Calculated properties

According to r²SCAN+rVV10, K$_{6}$Ti$_{2}$OS$_{6}$ (P2$_{1}$/c) has an average atomic basin volume of potassium from Bader analysis of 22.4 Å^3, an average atomic basin volume of titanium from Bader analysis of 9.8 Å^3, an average atomic basin volume of oxygen from Bader analysis of 17.9 Å^3 and an average atomic basin volume of sulfur from Bader analysis of 40.4 Å^3.
At the r2SCAN level, Sr$_{4}$AgAuN$_{2}$ (Amm2) shows an average atomic basin volume of strontium from Bader analysis of 19.9 Å^3, an average atomic basin volume of silver from Bader analysis of 32.8 Å^3, an average atomic basin volume of gold from Bader analysis of 35.6 Å^3 and an average atomic basin volume of nitrogen from Bader analysis of 21.3 Å^3.
At the r²SCAN+rVV10 level, CrGeOS (Amm2) shows an average atomic basin volume of chromium from Bader analysis of 10.0 Å^3, an average atomic basin volume of germanium from Bader analysis of 17.9 Å^3, an average atomic basin volume of oxygen from Bader analysis of 11.7 Å^3 and an average atomic basin volume of sulfur from Bader analysis of 20.2 Å^3.
According to r2SCAN, Pd$_{2}$CuAl$_{3}$ (P$\bar{3}$m1) has an average atomic basin volume of palladium from Bader analysis of 22.9 Å^3, an average atomic basin volume of copper from Bader analysis of 16.1 Å^3 and an average atomic basin volume of aluminum from Bader analysis of 6.9 Å^3.
At the r²SCAN+U level, LiRaFeF$_{6}$ (P312) shows an average atomic basin volume of lithium from Bader analysis of 3.0 Å^3, an average atomic basin volume of radium from Bader analysis of 30.0 Å^3, an average atomic basin volume of iron from Bader analysis of 7.3 Å^3 and an average atomic basin volume of fluorine from Bader analysis of 16.0 Å^3.
At the r2SCAN level, ZrAu$_{3}$Al$_{2}$ (P6$_{3}$/mmc) shows an average atomic basin volume of zirconium from Bader analysis of 14.5 Å^3, an average atomic basin volume of gold from Bader analysis of 24.7 Å^3 and an average atomic basin volume of aluminum from Bader analysis of 8.3 Å^3.
According to r2SCAN, Hf$_{3}$Zr$_{3}$CuSb$_{2}$ (P$\bar{6}$2m) has an average atomic basin volume of hafnium from Bader analysis of 18.4 Å^3, an average atomic basin volume of zirconium from Bader analysis of 17.8 Å^3, an average atomic basin volume of copper from Bader analysis of 21.2 Å^3 and an average atomic basin volume of antimony from Bader analysis of 30.4 Å^3.
At the r²SCAN+rVV10 level, C16H8O8Th (C2/c) shows an average atomic basin volume of thorium from Bader analysis of 16.8 Å^3, an average atomic basin volume of hydrogen from Bader analysis of 6.3 Å^3, an average atomic basin volume of carbon from Bader analysis of 9.9 Å^3 and an average atomic basin volume of oxygen from Bader analysis of 15.2 Å^3.
According to r2SCAN, Ti$_{4}$MoSe$_{4}$ (I4/m) has an average atomic basin volume of titanium from Bader analysis of 10.7 Å^3, an average atomic basin volume of molybdenum from Bader analysis of 17.6 Å^3 and an average atomic basin volume of selenium from Bader analysis of 25.4 Å^3.
At the r²SCAN+rVV10 level, TlPaBr$_{6}$ (C2/m) shows an average atomic basin volume of thallium from Bader analysis of 33.6 Å^3, an average atomic basin volume of protactinium from Bader analysis of 18.9 Å^3 and an average atomic basin volume of bromine from Bader analysis of 39.8 Å^3.
According to r2SCAN, NiCo$_{8}$S$_{8}$ pentlandite has an average atomic basin volume of nickel from Bader analysis of 10.8 Å^3, an average atomic basin volume of cobalt from Bader analysis of 10.5 Å^3 and an average atomic basin volume of sulfur from Bader analysis of 17.7 Å^3.
According to r2SCAN, YCd$_{3}$ (Fm$\bar{3}$m) has an average atomic basin volume of yttrium from Bader analysis of 17.1 Å^3 and an average atomic basin volume of cadmium from Bader analysis of 24.5 Å^3.
At the r2SCAN level, Y$_{2}$TiIr$_{4}$Ge$_{3}$ (P$\bar{4}$m2) shows an average atomic basin volume of yttrium from Bader analysis of 15.0 Å^3, an average atomic basin volume of titanium from Bader analysis of 10.4 Å^3, an average atomic basin volume of iridium from Bader analysis of 23.2 Å^3 and an average atomic basin volume of germanium from Bader analysis of 15.2 Å^3.
According to r²SCAN+rVV10, Pb$_{3}$TcO$_{6}$ (Cmc2$_{1}$) has an average atomic basin volume of lead from Bader analysis of 23.1 Å^3, an average atomic basin volume of technetium from Bader analysis of 12.2 Å^3 and an average atomic basin volume of oxygen from Bader analysis of 15.9 Å^3.
According to r²SCAN+U, RbLaMnWO$_{6}$ (P2$_{1}$) has an average atomic basin volume of rubidium from Bader analysis of 20.7 Å^3, an average atomic basin volume of lanthanum from Bader analysis of 17.7 Å^3, an average atomic basin volume of manganese from Bader analysis of 9.8 Å^3, an average atomic basin volume of tungsten from Bader analysis of 8.5 Å^3 and an average atomic basin volume of oxygen from Bader analysis of 12.8 Å^3.
According to r2SCAN, Pd3Pt2Zn2 (C2/m) has an average atomic basin volume of palladium from Bader analysis of 15.1 Å^3, an average atomic basin volume of platinum from Bader analysis of 17.9 Å^3 and an average atomic basin volume of zinc from Bader analysis of 10.5 Å^3.
According to r2SCAN, NiSbAs (P2/m) has an average atomic basin volume of nickel from Bader analysis of 12.9 Å^3, an average atomic basin volume of antimony from Bader analysis of 22.9 Å^3 and an average atomic basin volume of arsenic from Bader analysis of 20.3 Å^3.
According to r2SCAN, SrAg2F4 (C2/m) has an average atomic basin volume of silver from Bader analysis of 21.6 Å^3, an average atomic basin volume of strontium from Bader analysis of 17.6 Å^3 and an average atomic basin volume of fluorine from Bader analysis of 16.4 Å^3.
According to r²SCAN+rVV10, Cs$_{5}$H$_{3}$I$_{2}$ (C2/m) has an average atomic basin volume of cesium from Bader analysis of 42.4 Å^3, an average atomic basin volume of hydrogen from Bader analysis of 22.1 Å^3 and an average atomic basin volume of iodine from Bader analysis of 61.3 Å^3.
According to r2SCAN, Ag$_{2}$PdCl$_{4}$ (Cmce) has an average atomic basin volume of silver from Bader analysis of 20.0 Å^3, an average atomic basin volume of palladium from Bader analysis of 18.0 Å^3 and an average atomic basin volume of chlorine from Bader analysis of 26.1 Å^3.
At the r2SCAN level, Hf$_{2}$MoNi (Fm$\bar{3}$m) shows an average atomic basin volume of hafnium from Bader analysis of 14.4 Å^3, an average atomic basin volume of molybdenum from Bader analysis of 21.6 Å^3 and an average atomic basin volume of nickel from Bader analysis of 17.0 Å^3.
According to r²SCAN+rVV10, C$_{11}$H$_{10}$BrF$_{3}$N$_{2}$O$_{3}$S (P$\bar{1}$) has an average atomic basin volume of fluorine from Bader analysis of 15.7 Å^3.
At the r2SCAN level, ZrRuZn$_{4}$ (F$\bar{4}$3m) shows an average atomic basin volume of zirconium from Bader analysis of 13.8 Å^3, an average atomic basin volume of ruthenium from Bader analysis of 20.2 Å^3 and an average atomic basin volume of zinc from Bader analysis of 13.1 Å^3.
At the r2SCAN level, LiAg$_{5}$Cl$_{6}$ (C2/m) shows an average atomic basin volume of lithium from Bader analysis of 3.9 Å^3, an average atomic basin volume of silver from Bader analysis of 19.1 Å^3 and an average atomic basin volume of chlorine from Bader analysis of 24.9 Å^3.
According to r2SCAN, Mn$_{6}$Co$_{5}$Ga (Cmmm) has an average atomic basin volume of manganese from Bader analysis of 11.2 Å^3, an average atomic basin volume of cobalt from Bader analysis of 13.0 Å^3 and an average atomic basin volume of gallium from Bader analysis of 15.0 Å^3.
At the r2SCAN level, α-Ta$_{3}$P shows an average atomic basin volume of tantalum from Bader analysis of 15.8 Å^3 and an average atomic basin volume of phosphorus from Bader analysis of 17.4 Å^3.
According to r2SCAN, VMoC (P3m1) has an average atomic basin volume of vanadium from Bader analysis of 9.9 Å^3, an average atomic basin volume of molybdenum from Bader analysis of 15.2 Å^3 and an average atomic basin volume of carbon from Bader analysis of 9.8 Å^3.
At the r2SCAN level, MgSnGeO$_{5}$ (C2/c) shows an average atomic basin volume of magnesium from Bader analysis of 5.7 Å^3, an average atomic basin volume of tin from Bader analysis of 9.7 Å^3, an average atomic basin volume of germanium from Bader analysis of 7.7 Å^3 and an average atomic basin volume of oxygen from Bader analysis of 14.4 Å^3.
At the r2SCAN level, Na$_{3}$Ce$_{3}$TiS$_{8}$ (R$\bar{3}$m) shows an average atomic basin volume of sodium from Bader analysis of 9.5 Å^3, an average atomic basin volume of cerium from Bader analysis of 20.4 Å^3, an average atomic basin volume of titanium from Bader analysis of 9.4 Å^3 and an average atomic basin volume of sulfur from Bader analysis of 33.6 Å^3.
At the r²SCAN+U level, CaMnP2O7 (calcium manganese diphosphate) (P2_1/c) shows an average atomic basin volume of calcium from Bader analysis of 12.4 Å^3, an average atomic basin volume of manganese from Bader analysis of 10.9 Å^3, an average atomic basin volume of phosphorus from Bader analysis of 2.8 Å^3 and an average atomic basin volume of oxygen from Bader analysis of 15.4 Å^3.
At the r²SCAN+rVV10 level, C$_{26}$H$_{38}$Ge$_{2}$N$_{4}$ (P$\bar{1}$) shows an average atomic basin volume of nitrogen from Bader analysis of 12.8 Å^3, an average atomic basin volume of hydrogen from Bader analysis of 6.9 Å^3, an average atomic basin volume of germanium from Bader analysis of 26.7 Å^3 and an average atomic basin volume of carbon from Bader analysis of 9.1 Å^3.
According to r2SCAN, TiNiRhGa (F$\bar{4}$3m) has an average atomic basin volume of titanium from Bader analysis of 9.3 Å^3, an average atomic basin volume of nickel from Bader analysis of 13.2 Å^3, an average atomic basin volume of rhodium from Bader analysis of 18.4 Å^3 and an average atomic basin volume of gallium from Bader analysis of 12.7 Å^3.